DFT results

1. NiPd in Pmma, no. 51: r2SCAN ΔE_hull 44 meV per atom, cohesive energy of the solid 4.35 eV/atom, DOS(E_F) 0.87 per eV per atom, γ_bare 4.10 mJ/(mol K²), mass density 10.53 g/cm3
2. Hf2TiAlC in P4/mmm: r2SCAN ΔE_hull 87 meV per atom, cohesive energy of the solid 6.32 eV/atom, DOS(E_F) 0.57 per eV per atom, γ_bare 6.65 mJ/(mol K²), mass density 8.90 g/cm3, formation energy with SOC -0.594 eV/atom
3. Ruddlesden-Popper SrLa₂Al₂O₇ in I4/mmm, no. 139: r2SCAN C_v(50 K) 32 J/(mol K), C_v(100 K) 95 J/(mol K), C_v(200 K) 186 J/(mol K), C_v(298 K) 233 J/(mol K), C_v(600 K) 278 J/(mol K), C_v(1000 K) 292 J/(mol K)
4. Zr₇Bi₄ in C2/m, no. 12: r2SCAN ΔE_hull 9 meV per atom, cohesive energy of the solid 4.88 eV/atom, DOS(E_F) 0.56 per eV per atom, γ_bare 14.6 mJ/(mol K²), mass density 9.16 g/cm3, formation energy with SOC -0.394 eV/atom
5. Hf3Co2Rh in Cmmm: r2SCAN ΔE_hull 18 meV per atom, cohesive energy of the solid 6.24 eV/atom, DOS(E_F) 0.48 per eV per atom, γ_bare 6.84 mJ/(mol K²), mass density 12.74 g/cm3, formation energy with SOC -0.582 eV/atom
6. YAgSeS in P2₁, no. 4: r2SCAN C_v(50 K) 38.8 J/(mol K), C_v(100 K) 70.0 J/(mol K), C_v(200 K) 90.0 J/(mol K), C_v(298 K) 95.2 J/(mol K), C_v(600 K) 98.4 J/(mol K), C_v(1000 K) 99.2 J/(mol K)
7. Cr₂SnPoO₈ in Cmmm, no. 65: r2SCAN+U ΔE_hull 116 meV per atom, DOS(E_F) 0.26 per eV per atom, γ_bare 7.4 mJ/(mol K²), mass density 6.79 g/cm3, formation energy with SOC -1.649 eV/atom
8. Ti₄C₃ in C2/m, no. 12: r2SCAN ΔE_hull 116 meV per atom, cohesive energy of the solid 6.77 eV/atom, DOS(E_F) 0.37 per eV per atom, γ_bare 6.09 mJ/(mol K²), mass density 4.68 g/cm3
9. MnFe₃ in I4/mmm, no. 139: r2SCAN ΔE_hull 121 meV per atom, cohesive energy of the solid 4.18 eV/atom, DOS(E_F) 0.63 per eV per atom, γ_bare 5.96 mJ/(mol K²), mass density 7.33 g/cm3
10. SrCa₄InAl₅ in P6̄m2, no. 187: r2SCAN ΔE_hull 30 meV per atom, cohesive energy of the solid 3.12 eV/atom, DOS(E_F) 0.49 per eV per atom, γ_bare 12.8 mJ/(mol K²), mass density 2.85 g/cm3
11. ScSbO₄ in P2₁/c, no. 14: r2SCAN S_vib(50 K) 3.6 J/(mol K), S_vib(100 K) 18.6 J/(mol K), S_vib(200 K) 60.0 J/(mol K), S_vib(298 K) 99.0 J/(mol K), S_vib(600 K) 186.6 J/(mol K), S_vib(1000 K) 258.6 J/(mol K)
12. La₅BiSe₄ in Immm, no. 71: r2SCAN+rVV10 ΔE_hull 28 meV per atom, cohesive energy of the solid 5.50 eV/atom, DOS(E_F) 0.56 per eV per atom, γ_bare 13.3 mJ/(mol K²), mass density 6.80 g/cm3, formation energy with SOC -2.050 eV/atom
13. TlOs₂O₂Cl₆ in C2/m, no. 12: r2SCAN+rVV10 ΔE_hull 0.0 meV per atom, cohesive energy of the solid 3.97 eV/atom, DOS(E_F) 0.38 per eV per atom, γ_bare 9.8 mJ/(mol K²), mass density 6.09 g/cm3, formation energy with SOC -0.957 eV/atom
14. Cu₄NiSi₂S₇ in P1, no. 1: r2SCAN S_vib(50 K) 38 J/(mol K), S_vib(100 K) 119 J/(mol K), S_vib(200 K) 270 J/(mol K), S_vib(298 K) 385 J/(mol K), S_vib(600 K) 610 J/(mol K), S_vib(1000 K) 785 J/(mol K)
15. CoNi₃Ge₂ in P4mm, no. 99: PBEsol+DMFT electronic specific heat coefficient 12.114 mJ/(mol K²)
16. VNiPt₂ in P4/mmm, no. 123: r2SCAN ΔE_hull 48 meV per atom, cohesive energy of the solid 5.62 eV/atom, DOS(E_F) 0.88 per eV per atom, γ_bare 8.32 mJ/(mol K²), mass density 15.23 g/cm3, formation energy with SOC -0.443 eV/atom